Formula; Symmetry; Case; Theory; Result
Ag₂HgGeTe₄; I-42m, No. 121; -; r2SCAN+rVV10; "imaginary dielectric function ε_2 (interband only) at 3 eV 7.8; imaginary dielectric function ε_2 (interband only) at 5 eV 9.2"
HfTiPt₂; Amm2, No. 38; -; DFT (r2SCAN); V/N 17.5 Å³ per atom
Ti7GaN2; Fm-3m; -; DFT (r2SCAN); "imaginary dielectric function ε_2 (interband only) at 0.5 eV 48; imaginary dielectric function ε_2 (interband only) at 0.75 eV 35; imaginary dielectric function ε_2 (interband only) at 1 eV 35; imaginary dielectric function ε_2 (interband only) at 1.25 eV 22; imaginary dielectric function ε_2 (interband only) at 1.5 eV 24; imaginary dielectric function ε_2 (interband only) at 2 eV 19"
MgZrPt₂Sb₂; I-42d, No. 122; calculated at 300 K; DFT (r2SCAN); "lattice thermal conductivity along the a axis 8.0 W/m-K; κ_L along b 8.0 W/m-K; c-axis phonon thermal conductivity k_ph 7.9 W/m-K"